compound & space group & system & method & remark & result \\
\hline
SrNd3Te4 & Pm-3m & - & DFT (r2SCAN) & - & reflectance difference between polarizations at 633 nm 0 points; mean interband contribution to Im ε between 800 and 2500 nm 2.9; volume-normalized absorption cross-section of a small spherical particle in water, averaged over λ = 700–1350 nm 30.9 μm² per μm³; volume-normalized absorption cross-section of a small spherical particle in water, averaged over λ = 400–700 nm 10.7 μm² per μm³ \\
CoPt4Be3 & I4/mmm, #139 & - & DFT (r2SCAN) & - & theoretical energy band gap 0.00 eV \\
BaZnF4(110)/Cs2PtC2(10-10) & - & - & r2SCAN+rVV10 & - & work of interfacial separation 0.81 J m-2; minimum distance across the interface d_min 2.12 angstrom; interface dipole potential 3.10 eV \\
RbK3(TeO3)2 & P321, #150 & - & DFT (r2SCAN) & - & theoretical energy band gap 3.81 eV \\
K4Np3MoO12 & C2/m, #12 & - & r2SCAN+U & - & absolute difference between majority- and minority-spin VBM energies 1.38 eV; energy of the other spin channel's band edge above the conduction band minimum 0.12 eV \\
La4CoPt & C2/c, #15 & - & DFT (r2SCAN) & - & Drude plasma frequency 1.92 eV; RMS Fermi velocity 2.10 ×10⁵ m/s; ρλ 30.1 ×10⁻¹⁶ Ω m²; minimum plasma energy ħω_p 1.72 eV; Drude plasma energy (maximum over directions) 2.05 eV; resistivity–mean free path product along the best axis 27.8 ×10⁻¹⁶ Ω m² \\
MgNi4H4 & I4/m, #87 & spin-orbit: if heavy & r2SCAN with the coupling to phonons & - & linear specific heat coefficient γ_el (r2SCAN, incl. any SOC correction) 9.49 mJ/(mol K²) \\
Rb3Ho2ErO6 & C2/m, #12 & - & DFT (r2SCAN) & - & minimum Er–O interatomic distance 2.28 angstrom; minimum Ho–O interatomic distance 2.30 angstrom; minimum Rb–O interatomic distance 2.90 angstrom \\
Ni(111) on a CaF2(111) (fluorite structure) substrate & - & - & r2SCAN+rVV10 & this method failed a lab check: a work of adhesion's change between two substrates & work of separation (WoS) 0.530 J m-2; adhesion work (no more than twice the surface energy of the metal) 0.532 J m-2; equilibrium contact angle 142 deg \\
lutetium orthotantalate & I41/a, #88 & - & DFT (r2SCAN) & - & theoretical energy band gap 4.88 eV \\
Sr2ZnAsP & Cmc21, #36 & - & r2SCAN+rVV10 and r2SCAN & - & elastic modulus c44 25.0 GPa; elastic modulus c55 41.7 GPa; elastic modulus c66 40.9 GPa \\
C20H18Br4Cl2I2N2O2 & P-1, #2 & - & r2SCAN+rVV10 & - & 2p orbital population per N atom (occupied states) 2.5; centroid of the occupied N 2p PDOS (E_VBM = 0) -6.52 eV; 5p orbital population per I atom (occupied states) 5.6; centroid of the occupied I 5p PDOS (E_VBM = 0) -0.15 eV; 4p orbital population per Br atom (occupied states) 4.9; centroid of the occupied Br 4p PDOS (E_VBM = 0) -2.80 eV \\